DFT results

* Ca4PtN (C2/c, monoclinic): r²SCAN 46 component of the elastic stiffness tensor in Voigt notation 2.7 GPa
* Pd2IrO6 (Pnnm, orthorhombic): r²SCAN 11 component of the elastic stiffness tensor in Voigt notation 255 GPa, 12 component of the elastic stiffness tensor in Voigt notation 184 GPa, 13 component of the elastic stiffness tensor in Voigt notation 137 GPa, 22 component of the elastic stiffness tensor in Voigt notation 277 GPa, 23 component of the elastic stiffness tensor in Voigt notation 153 GPa, 33 component of the elastic stiffness tensor in Voigt notation 389 GPa
* NiGa2O4 (Imma): r2SCAN+U 11 component of the elastic stiffness tensor in Voigt notation 323 GPa, 12 component of the elastic stiffness tensor in Voigt notation 111 GPa, 13 component of the elastic stiffness tensor in Voigt notation 140 GPa, 22 component of the elastic stiffness tensor in Voigt notation 343 GPa, 23 component of the elastic stiffness tensor in Voigt notation 178 GPa, 33 component of the elastic stiffness tensor in Voigt notation 230 GPa
* Zn3CoAl8O16 (P-4m2, tetragonal): r2SCAN+U 11 component of the elastic stiffness tensor in Voigt notation 381 GPa, 12 component of the elastic stiffness tensor in Voigt notation 88.2 GPa, 13 component of the elastic stiffness tensor in Voigt notation 167 GPa, 33 component of the elastic stiffness tensor in Voigt notation 303 GPa, 44 component of the elastic stiffness tensor in Voigt notation 147 GPa, 66 component of the elastic stiffness tensor in Voigt notation 67.6 GPa
* Ga5As2PS3 (Pmm2, orthorhombic): r²SCAN 44 component of the elastic stiffness tensor in Voigt notation 30.7 GPa, 55 component of the elastic stiffness tensor in Voigt notation 45.3 GPa, 66 component of the elastic stiffness tensor in Voigt notation 16.0 GPa
* Sc8SnS4 (I4/m, tetragonal): r²SCAN 11 component of the elastic stiffness tensor in Voigt notation 123 GPa, 12 component of the elastic stiffness tensor in Voigt notation 63.6 GPa, 13 component of the elastic stiffness tensor in Voigt notation 55.9 GPa, 33 component of the elastic stiffness tensor in Voigt notation 154 GPa, 44 component of the elastic stiffness tensor in Voigt notation 50.5 GPa, 66 component of the elastic stiffness tensor in Voigt notation 36.5 GPa
* NaBe2AsH2 (P2_1/m, monoclinic): r²SCAN 44 component of the elastic stiffness tensor in Voigt notation 5.6 GPa, 55 component of the elastic stiffness tensor in Voigt notation 17.5 GPa, 66 component of the elastic stiffness tensor in Voigt notation 3.6 GPa, 15 component of the elastic stiffness tensor in Voigt notation 5.6 GPa, 25 component of the elastic stiffness tensor in Voigt notation 1.5 GPa, 35 component of the elastic stiffness tensor in Voigt notation -7.9 GPa
* Ru2SnP (Pmmn, orthorhombic): r²SCAN 11 component of the elastic stiffness tensor in Voigt notation 219 GPa, 12 component of the elastic stiffness tensor in Voigt notation 119 GPa, 13 component of the elastic stiffness tensor in Voigt notation 170 GPa, 22 component of the elastic stiffness tensor in Voigt notation 384 GPa, 23 component of the elastic stiffness tensor in Voigt notation 97.1 GPa, 33 component of the elastic stiffness tensor in Voigt notation 272 GPa
* SrLa2WO7 (P2_1/c, monoclinic): r²SCAN 11 component of the elastic stiffness tensor in Voigt notation 159 GPa, 12 component of the elastic stiffness tensor in Voigt notation 77.0 GPa, 13 component of the elastic stiffness tensor in Voigt notation 84.2 GPa, 22 component of the elastic stiffness tensor in Voigt notation 154 GPa, 23 component of the elastic stiffness tensor in Voigt notation 67.6 GPa, 33 component of the elastic stiffness tensor in Voigt notation 187 GPa
* TiNbO4 (Cmmm, orthorhombic): r2SCAN+U 11 component of the elastic stiffness tensor in Voigt notation 531 GPa, 12 component of the elastic stiffness tensor in Voigt notation 34.5 GPa, 13 component of the elastic stiffness tensor in Voigt notation 148 GPa, 22 component of the elastic stiffness tensor in Voigt notation 381 GPa, 23 component of the elastic stiffness tensor in Voigt notation 118 GPa, 33 component of the elastic stiffness tensor in Voigt notation 353 GPa
* La2NF2 (P-3m1, trigonal): r2SCAN+rVV10 11 component of the elastic stiffness tensor in Voigt notation 172 GPa, 12 component of the elastic stiffness tensor in Voigt notation 92.9 GPa, 13 component of the elastic stiffness tensor in Voigt notation 75.6 GPa, 33 component of the elastic stiffness tensor in Voigt notation 171 GPa, 44 component of the elastic stiffness tensor in Voigt notation 58.3 GPa, 14 component of the elastic stiffness tensor in Voigt notation -3.3 GPa
* Y2IrAgAl4 (Amm2, orthorhombic): r²SCAN 11 component of the elastic stiffness tensor in Voigt notation 149 GPa, 12 component of the elastic stiffness tensor in Voigt notation 92.0 GPa, 13 component of the elastic stiffness tensor in Voigt notation 38.4 GPa, 22 component of the elastic stiffness tensor in Voigt notation 192 GPa, 23 component of the elastic stiffness tensor in Voigt notation 67.2 GPa, 33 component of the elastic stiffness tensor in Voigt notation 150 GPa